With r2SCAN, we obtain for B2HoRu (No. 62) a λ_dip (reflectance) of 440 nm and a reflectance at the dip of 42 %.

Calculations on a film of Ca3SnO (100) [Pm-3m] on Sr4P2O (001) [I4/mmm] with r2SCAN+rVV10 yield a work of separation W_sep of 0.831 J/m², a minimum atom–atom distance between film and substrate of 2.35 angstrom and an interfacial dipole energy of 0.388 eV.

With CHGNet 0.3.0 (machine-learned potential), we obtain for Si3Sn (No. 166) a lowest Γ-point phonon frequency excluding acoustic modes (imaginary reported as negative) of 29.41 cm^-1.

Calculations on CsPbPO4 (Pnma) with r2SCAN yield a principal EFG component V_zz at the P site of -1.37 ×10²¹ V/m² and an EFG asymmetry parameter η at the P site of 0.42.

Calculations on AlPtRhZn (No. 216) with r2SCAN yield a g(E_F) of 0.51 per eV per atom.

With vdW-DF2, we obtain for P2Te3 (No. 12) a volume of 30.7 Å3/atom.

With r2SCAN+rVV10, we obtain for K2EuP2S7 (C2) a g(E_F) of 0.34 per eV per atom.

Calculations on Cs2KMgF6 (Fm-3m) with HSE06 yield a theoretical band gap E_g of 0.63 eV.

Calculations on AlInN4Sc2 (No. 6) with PET-OMAD-S (machine-learned potential) yield a lowest Γ-point phonon frequency excluding acoustic modes (imaginary reported as negative) of 111.7 cm^-1.

Calculations on Sc7Sn3N2 (I4/mmm) with r2SCAN yield an average Sc Bader charge of 1.49 e, an average Sn Bader charge of -2.12 e and an average N Bader charge of -2.05 e.

With r2SCAN, we obtain for hexagonal La2O2S a root-mean-square displacement of lanthanum along the c axis at 298 K of 0.068 angstrom, a √⟨u_⊥c²⟩ of La at 298 K of 0.069 angstrom, a root-mean-square displacement of oxygen along the c axis at 298 K of 0.083 angstrom, a √⟨u_⊥c²⟩ of O at 298 K of 0.086 angstrom, a root-mean-square displacement of sulfur along the c axis at 298 K of 0.079 angstrom and a √⟨u_⊥c²⟩ of S at 298 K of 0.085 angstrom.

With r2SCAN, we obtain for PSiZn (No. 12) an n-type DOS effective mass of 0.63 m_0, a 300 K effective density of conduction-band states N_C of 1.3e+19 cm⁻³, an energy separation between the two lowest conduction bands of 0.23 eV, an effective hole mass of 0.37 m_0, a hole density-of-states effective mass of 0.57 m_0 and an effective valence band density of states (300 K) of 1.1e+19 cm⁻³.

With r2SCAN, we obtain for HfTiPd2Sn2 (Pm) a nearest-neighbour bond length d(Pd–Sn) of 2.66 angstrom, a nearest-neighbour bond length d(Ti–Pd) of 2.67 angstrom and a nearest-neighbour bond length d(Hf–Pd) of 2.71 angstrom.

With r2SCAN, we obtain for Ge2Nb (No. 180) a ħω_p of 3.44 eV, a Fermi velocity v_F (rms) of 3.81 ×10⁵ m/s, a λ × ρ_0 of 17.8 ×10⁻¹⁶ Ω m², a min. plasma freq. of 3.29 eV, an ω_p,max of 3.71 eV and an electrical resistivity times electron mean free path (ρ·λ) for transport along the best axis of 17.6 ×10⁻¹⁶ Ω m².

Calculations on AlGa2NP2 (No. 119) with AM05 yield a hole effective mass m_h* harmonically averaged over directions of 0.261 m_0.

Calculations on FO3RbU (No. 11) with r2SCAN yield a hole effective mass along the b axis of 4.6 m_0 and an effective hole mass parallel to a of 5.7 m_0.

Calculations on IrNaSe2 (No. 166) with r2SCAN yield a volume of 20.5 Å3/atom.

Calculations on Lu2S6Sc3 (No. 12) with r2SCAN yield a colour parameter L* of 40, an a* of 25, a b* (CIELAB color) of 1 and a chroma C* of 26.

Calculations on Ba2CaO6W (No. 12) with r2SCAN yield a nearest-neighbour bond length d(W–O) of 1.93 angstrom, a nearest-neighbour bond length d(Ca–O) of 2.29 angstrom and a nearest-neighbour bond length d(Ba–O) of 2.77 angstrom.

With r2SCAN + spin-orbit coupling, we obtain for electrons in C8H4N4O2Pb (C2221) (remark: The electrons are so heavy that they may hop rather than move in bands, which the calculation assumes) a thermoelectric power (TEP) at 900 K with doping of 1e+18 per cubic centimetre of -785 μV K⁻¹, a thermoelectric power (TEP) at 900 K with doping of 1e+19 per cubic centimetre of -587 μV K⁻¹, a thermoelectric power (TEP) at 900 K with doping of 1e+20 per cubic centimetre of -388 μV K⁻¹ and a thermoelectric power (TEP) at 900 K with doping of 1e+21 per cubic centimetre of -187 μV K⁻¹.

Calculations on LaGa2 on β-Ga2O3(100) with r2SCAN yield an interfacial energy of -0.49 J/m².

With r2SCAN+rVV10, we obtain for IrSe6Ta2 (No. 12) a heat of formation of -0.73 eV/atom.

With r2SCAN+rVV10, we obtain for Cs2I4RbTl (No. 10) an average Cs Bader charge of 0.81 e, an average Rb Bader charge of 0.82 e, an average Tl Bader charge of 0.61 e and an average I Bader charge of -0.76 e.

Calculations on a film of TaN (100) [Fm-3m] on AgInTe2 (001) [I-42d] with r2SCAN+rVV10 (remark: this method failed a lab check: work of separation) yield a work of separation W_sep of 1.00 J/m².

Calculations on the point defect Ta_{Hf} in HfS2 (No. 166) (growth conditions giving the lowest defect formation energy) with r2SCAN+rVV10 with HSE06 band edges (remark: further charges may be stable) yield a defect formation energy ΔH_D,q (q = +1, E_F = E_V) of -0.67 eV and a defect formation energy ΔH_D,q (q = -1, E_F = E_V) of 2.61 eV.

Calculations on SSe3Y3 (No. 214) (start: r²SCAN) with G0W0@r2SCAN yield a quasiparticle renormalization factor Z at E_F from G₀W₀ on top of r²SCAN of 0.68, a G0W0/r2SCAN relative band narrowing at E_F of -5 % and an occupied bandwidth from G₀W₀ on top of r²SCAN of 0.96 eV.

Calculations on Ba2SrCaSb2O (Immm) (at 300 K) with r2SCAN+rVV10 yield a phonon frequency below which 50% of the heat is carried of 42 cm^-1 and a phonon frequency below which 90% of the heat is carried of 130 cm^-1.

With r2SCAN, we obtain for CCo2PSc (No. 63) a heat of formation of -0.64 eV/atom.

Calculations on In9Mg2Sn (No. 123) with r2SCAN yield a ħω_p of 7.22 eV, a Fermi velocity v_F (rms) of 11.6 ×10⁵ m/s, a λ × ρ_0 of 11.5 ×10⁻¹⁶ Ω m², a min. plasma freq. of 6.80 eV, an ω_p,max of 7.41 eV and an electrical resistivity times electron mean free path (ρ·λ) for transport along the best axis of 11.0 ×10⁻¹⁶ Ω m².

With WC, we obtain for NaGaAsH (P63mc) (on the lattice of NaGaPH) a theoretical band gap E_g of 1.37 eV.

With r2SCAN, we obtain for the point defect Zn_{Mn} (site 2 of 3) in CrMn4O8 (No. 12) (sublattice concentration 1/8) (remark: not the ground state) a lattice parameter a of 10.28 angstrom, a unit-cell edge length b of 5.718 angstrom, a cell length c of 6.007 angstrom, a ⟨d_NN⟩ (dopant site, 6-fold coordination) of 2.146 angstrom and a change in cell volume per atom of -1.094 %.

Calculations on the (010) facet of CsSmTe3Zn (No. 63) (Cs-terminated, with 2 Te beneath, from the bulk band edges) with HSE06 (remark: 4f levels left out) yield a surface ionization energy of 3.18 eV.